Computed values

Ca2Al3 in Fdd2 / r²SCAN with the coupling to phonons / electronic heat capacity coefficient calculated with r2SCAN, after any correction for spin-orbit interaction 7.59 mJ/(mol K²)
Pb4Sb3 in R-3m / Eliashberg theory (on r²SCAN's linear response, with PBEsol's spin-orbit correction) / electronic heat capacity coefficient calculated with r2SCAN, after any correction for spin-orbit interaction 10.00 mJ/(mol K²) / anisotropic Eliashberg Tc with the r2SCAN functional (incl. SOC correction, if any) 1.3 K / dimensionless e-ph coupling constant 0.63 / superconducting transition temperature from isotropic Eliashberg theory 1.2 K / defect-free London length λL calculated with r2SCAN, including the spin-orbit correction if any 64 nm / clean-limit coherence length (r2SCAN, with any SOC correction) 498 nm
Ta3B2 in P4/mbm / Eliashberg theory (on r²SCAN's linear response, with PBEsol's spin-orbit correction) / electronic heat capacity coefficient calculated with r2SCAN, after any correction for spin-orbit interaction 3.66 mJ/(mol K²) / anisotropic Eliashberg Tc with the r2SCAN functional (incl. SOC correction, if any) 0.0 K / dimensionless e-ph coupling constant 0.20 / superconducting transition temperature from isotropic Eliashberg theory 0.0 K / λep⟨(ħω)²⟩ in r²SCAN, including any correction for spin–orbit coupling 276 meV² / r2SCAN logarithmically averaged phonon energy ħω_log, with the spin-orbit coupling correction if any 26.6 meV
Na5Sn2 in R-3m / Eliashberg theory (on r²SCAN's linear response, with PBEsol's spin-orbit correction) / electronic heat capacity coefficient calculated with r2SCAN, after any correction for spin-orbit interaction 5.27 mJ/(mol K²) / anisotropic Eliashberg Tc with the r2SCAN functional (incl. SOC correction, if any) 0.0 K / r2SCAN e-ph coupling parameter λ (incl. SOC correction, if any) 0.24 / Tc from the isotropic Eliashberg equations using r2SCAN with any SOC correction applied 0.0 K / λep⟨(ħω)²⟩ 28.6 meV² / r2SCAN logarithmically averaged phonon energy ħω_log, with the spin-orbit coupling correction if any 7.8 meV
Nb4ZnGa9 in Cmmm, spin-orbit: if heavy / r²SCAN with the coupling to phonons / electronic heat capacity coefficient calculated with r2SCAN, after any correction for spin-orbit interaction 20.45 mJ/(mol K²)
TaPt2 in Immm / Eliashberg theory (on r²SCAN's linear response, with PBEsol's spin-orbit correction) / electronic heat capacity coefficient calculated with r2SCAN, after any correction for spin-orbit interaction 5.31 mJ/(mol K²) / anisotropic Eliashberg Tc with the r2SCAN functional (incl. SOC correction, if any) 1.1 K / dimensionless e-ph coupling constant 0.48 / Tc from the isotropic Eliashberg equations using r2SCAN with any SOC correction applied 0.8 K / defect-free London length λL calculated with r2SCAN, including the spin-orbit correction if any 41 nm / clean-limit coherence length (r2SCAN, with any SOC correction) 756 nm
beta″-MgAl3 / r²SCAN with the coupling to phonons / electronic heat capacity coefficient calculated with r2SCAN, after any correction for spin-orbit interaction 4.48 mJ/(mol K²)
Sc2Mg3Os in P4/mmm / Eliashberg theory (on r²SCAN's linear response, with PBEsol's spin-orbit correction) / electronic heat capacity coefficient calculated with r2SCAN, after any correction for spin-orbit interaction 6.65 mJ/(mol K²) / anisotropic Eliashberg Tc with the r2SCAN functional (incl. SOC correction, if any) 0.0 K / dimensionless e-ph coupling constant 0.22 / superconducting transition temperature from isotropic Eliashberg theory 0.0 K / λep⟨(ħω)²⟩ in r²SCAN, including any correction for spin–orbit coupling 125 meV² / r2SCAN logarithmically averaged phonon energy ħω_log, with the spin-orbit coupling correction if any 19.3 meV
Zr4Ga5 in I4/mmm / r²SCAN with the coupling to phonons / electronic heat capacity coefficient calculated with r2SCAN, after any correction for spin-orbit interaction 15.64 mJ/(mol K²)
NbCuSi in Pnma, spin-orbit: if heavy / r²SCAN with the coupling to phonons / electronic heat capacity coefficient calculated with r2SCAN, after any correction for spin-orbit interaction 0.72 mJ/(mol K²)
HfTa2N in P4/nmm / Eliashberg theory (on r²SCAN's linear response, with PBEsol's spin-orbit correction) / electronic heat capacity coefficient calculated with r2SCAN, after any correction for spin-orbit interaction 8.59 mJ/(mol K²) / anisotropic Eliashberg Tc with the r2SCAN functional (incl. SOC correction, if any) 2.7 K / dimensionless e-ph coupling constant 0.60 / superconducting transition temperature from isotropic Eliashberg theory 2.3 K / relative width of the superconducting gap distribution on the Fermi surface in r2SCAN, with any spin-orbit coupling correction 63 % / defect-free London length λL calculated with r2SCAN, including the spin-orbit correction if any 56 nm
Ca4ZnSi7 in P-6m2, spin-orbit: if heavy / r²SCAN with the coupling to phonons / electronic heat capacity coefficient calculated with r2SCAN, after any correction for spin-orbit interaction 26.80 mJ/(mol K²)
Sc4TiN5 in I4/m / r²SCAN with the coupling to phonons / electronic heat capacity coefficient calculated with r2SCAN, after any correction for spin-orbit interaction 5.35 mJ/(mol K²)
SrNiIn4 in Cmcm / r²SCAN with the coupling to phonons / electronic heat capacity coefficient calculated with r2SCAN, after any correction for spin-orbit interaction 7.01 mJ/(mol K²)
TiNb2B in Cmcm, spin-orbit: if heavy / r²SCAN with the coupling to phonons / electronic heat capacity coefficient calculated with r2SCAN, after any correction for spin-orbit interaction 18.96 mJ/(mol K²)
Sc3SiSe2 in C2/c / r²SCAN with the coupling to phonons / electronic heat capacity coefficient calculated with r2SCAN, after any correction for spin-orbit interaction 5.55 mJ/(mol K²)
Nb3Te4S2 in C2/m / Eliashberg theory (on r²SCAN's linear response, with PBEsol's spin-orbit correction) / electronic heat capacity coefficient calculated with r2SCAN, after any correction for spin-orbit interaction 9.88 mJ/(mol K²) / anisotropic Eliashberg Tc with the r2SCAN functional (incl. SOC correction, if any) 0.2 K / dimensionless e-ph coupling constant 0.40 / superconducting transition temperature from isotropic Eliashberg theory 0.2 K / defect-free London length λL calculated with r2SCAN, including the spin-orbit correction if any 130 nm / clean-limit coherence length (r2SCAN, with any SOC correction) 1991 nm
CaTaN2 in R-3m / Eliashberg theory (on r²SCAN's linear response, with PBEsol's spin-orbit correction) / electronic heat capacity coefficient calculated with r2SCAN, after any correction for spin-orbit interaction 6.50 mJ/(mol K²) / anisotropic Eliashberg Tc with the r2SCAN functional (incl. SOC correction, if any) 16.7 K / dimensionless e-ph coupling constant 1.25 / Tc from the isotropic Eliashberg equations using r2SCAN with any SOC correction applied 16.4 K / relative width of the superconducting gap distribution on the Fermi surface in r2SCAN, with any spin-orbit coupling correction 26 % / defect-free London length λL calculated with r2SCAN, including the spin-orbit correction if any 56 nm